rhombohedral Cd₅S₂Se₃ (R-3m) by HSE06 -> unit-cell volume (hexagonal axes) 656.3 Å³, number of formula units Z 3
rhombohedral CrBr₃ by rev-vdW-DF2 -> unit-cell volume (hexagonal axes, 24 atoms) 630.5 Å³
trigonal BaSr₂S₃ (P-3m1) by r²SCAN -> unit-cell volume (6 atoms) 176.2 Å³
Ti2TaC3 (C2/c) by r²SCAN -> unit-cell volume (Z = 4) 251.5 Å³
monoclinic K₂BaSn₂S₄ (C2/m) by r²SCAN+rVV10 -> unit-cell volume 530.5 Å³, number of formula units Z 2
β-quartz GeO₂ by r²SCAN -> unit-cell volume (9 atoms) 147.0 Å³
orthorhombic NiSi (Pnma) by GFN1-xTB (tight binding) (remark: doubtful: it relaxed to a cell whose proportions differ from the given one's by over 8%) -> unit-cell volume (Z = 4) 111.5 Å³
tetragonal LuV₄P₂ (P4₂/mnm) by PBE -> unit-cell volume (Z = 2) 206.6 Å³
NaCl-type HfC by PBEsol -> unit-cell volume (8 atoms) 97.68 Å³
cubic WP₂ (Pa-3) by r²SCAN -> unit-cell volume 207.3 Å³, number of formula units Z 4, volume per atom 17.27 Å³
β-TaNO (P21/c) by LDA -> unit-cell volume (Z = 4) 124.4 Å³
CsClF6 (R-3) by PBEsol (remark: doubtful) -> unit-cell volume (hexagonal axes) 425.0 Å³, number of atoms in the cell 24
MgVN2 (R-3m) by r²SCAN+D3(BJ)-ATM -> unit-cell volume (hexagonal axes) 108.3 Å³, number of formula units Z 3
tetragonal HfAg₈ (I4/mmm) by SevenNet-0 (machine-learned potential) -> unit-cell volume 329.1 Å³, number of atoms in the cell 18
GaP by PBEsol -> unit-cell volume 160.7 Å³, number of formula units Z 4
orthorhombic Bi₂Te₃ (Fdd2) by PET-OMat-S (machine-learned potential) (remark: doubtful: it relaxed to a cell whose proportions differ from the given one's by over 8%) -> unit-cell volume (Z = 8) 1565 Å³
CsCl-type FeSi by N12 -> unit-cell volume (2 atoms) 20.99 Å³
rhombohedral KFeF₆ (R-3) by PBEsol -> unit-cell volume (hexagonal axes, Z = 3) 334.6 Å³
hexagonal Ge₃Hf₃N₈ (P-6) by r²SCAN -> unit-cell volume 204.1 Å³, number of atoms in the cell 14, volume per atom 14.58 Å³
trigonal Hg₃SeTe₂ (P3m1) by r²SCAN -> unit-cell volume (Z = 2) 403.6 Å³
trigonal Ga₄Al₂PSb₅ (P3m1) by LDA -> unit-cell volume (12 atoms) 321.1 Å³
trigonal ZrSe₂ (P-3m1) by HSE06 -> unit-cell volume (Z = 1) 84.60 Å³
zinc-blende ZnS (F-43m) by PBE -> unit-cell volume 161.6 Å³, number of atoms in the cell 8
monoclinic AuAg₄Sn (C2/m) by PET-OMat-S (machine-learned potential) -> unit-cell volume 225.9 Å³, number of atoms in the cell 12